r2SCAN with HSE06's shift predicts that amorphous Si82Al18 oxynitride with 68% N (remark: a learned potential made the glass) has a calculated optical gap E_opt from Tauc extrapolation of 4.918 eV and a n (λ = 633 nm) of 1.892.